Computed values

Formula  Symmetry  Theory  Lowest Γ-point phonon frequency excluding acoustic modes (imaginary reported as negative) [cm-1]  Average electronic part of the relative permittivity  Directionally averaged long-wavelength refractive index  Refractive index difference ne − no  expt.
InPO4  F-43m  LDA  -116.4  2.135  1.461  0.000  InPO4 (orthorhombic, Cmcm): refractive index = 1.608 (least principal value)